Computed values

When magnesium-site aluminum in MgLi2Si (P-43m, no. 215) (Wyckoff 3c, x = 0, y = 0.5, z = 0.5, in the chemical potential limit that most favors the defect) is calculated with r2SCAN with HSE06 band edges, the defect formation energy at the valence band maximum (q = +1) is 0.07 eV, the defect formation energy at the valence band maximum (q = 0) is 0.55 eV and the defect formation energy at the valence band maximum (q = -1) is 1.32 eV.
We ran r2SCAN with HSE06 band edges on selenium-site nitrogen in MgAg2SiSe3S (Cm, no. 8) (4b (0.11 0.23 0.71), allowed μi giving the lowest defect E_form) and found that its defect formation energy at the valence band maximum (q = 0) is 3.20 eV and its defect formation energy at the valence band maximum (q = -1) is 3.41 eV.
We ran r2SCAN with HSE06 band edges on a native oxygen interstitial in delafossite CuLaO2 (R-3m, no. 166) (in the growth environment that most promotes this defect) (remark: further charges may be stable) and found that its defect formation energy at the valence band maximum (q = 0) is 0.73 eV, its defect formation energy at the valence band maximum (q = -1) is 2.78 eV and its defect formation energy at the valence band maximum (q = -2) is 5.35 eV.
When magnesium-site vanadium in Mg2AsN3 (Cmc21, no. 36) (μi fixed by the host's decomposition phases) is calculated with r2SCAN with HSE06 band edges, the defect formation energy at the valence band maximum (q = 0) is 3.67 eV, the defect formation energy at the valence band maximum (q = -1) is 8.11 eV and the defect formation energy at the valence band maximum (q = -2) is 12.26 eV.
When the zinc interstitial in zincblende Ge0.5Si0.5 (in the growth environment that most promotes this defect) is calculated with r2SCAN with HSE06 band edges (remark: further charges may be stable), the defect formation energy at the valence band maximum (q = 0) is 2.54 eV.
We ran r2SCAN+rVV10 with HSE06 band edges on a native zinc interstitial in ZnK4As2 (R-3m, no. 166) (in the growth environment that most promotes this defect) (remark: further charges may be stable) and found that its defect formation energy at the valence band maximum (q = +2) is 0.18 eV and its defect formation energy at the valence band maximum (q = 0) is 1.15 eV.
We ran r2SCAN+rVV10 with HSE06 band edges on Cr on Zn's site in Rb2Zn2AsP (P-6m2) (site 1c at 1/3 2/3 0, in the growth that favours it most) (remark: further charges may be stable) and found that its defect formation energy at the valence band maximum (q = 0) is 0.92 eV and its defect formation energy at the valence band maximum (q = -1) is 1.92 eV.
We ran r2SCAN with HSE06 band edges on oxygen-site chlorine in Rh2O3(II)-type gallium(III) oxide (defect on 8d at 0.15, 0.39, 0.4, under the growth conditions where it forms most easily) (remark: further charges may be stable) and found that its defect formation energy at the valence band maximum (q = 0) is 3.96 eV.
We ran r2SCAN+rVV10 with HSE06 band edges on I on Se's site in Sr2Si2Se5 (P21/c) (site 4e at 0.33 0.51 0.29, in the growth that favours it most) (remark: further charges may be stable) and found that its defect formation energy at the valence band maximum (q = +1) is -0.57 eV.
We ran r2SCAN with HSE06 band edges on silicon-site boron in HP3-silicon disulfide (in the growth environment that most promotes this defect) (remark: further charges may be stable) and found that its defect formation energy at the valence band maximum (q = +1) is 0.65 eV, its defect formation energy at the valence band maximum (q = 0) is 1.60 eV and its defect formation energy at the valence band maximum (q = -1) is 2.62 eV.
We ran r2SCAN+rVV10 with HSE06 band edges on Al vacancy in YMgAlSe4 (Imma) (in the growth that favours it most) (remark: further charges may be stable) and found that its defect formation energy at the valence band maximum (q = +3) is 1.30 eV, its defect formation energy at the valence band maximum (q = +2) is 1.37 eV, its defect formation energy at the valence band maximum (q = +1) is 1.71 eV, its defect formation energy at the valence band maximum (q = -1) is 3.90 eV, its defect formation energy at the valence band maximum (q = -2) is 4.62 eV and its defect formation energy at the valence band maximum (q = -3) is 5.25 eV.
We ran r2SCAN with HSE06 band edges on a vacant platinum site in Pt2PdMgO6 (Cmmm, no. 65) (μi fixed by the host's decomposition phases) and found that its defect formation energy at the valence band maximum (q = -2) is 7.04 eV, its defect formation energy at the valence band maximum (q = -3) is 8.48 eV and its defect formation energy at the valence band maximum (q = -4) is 10.20 eV.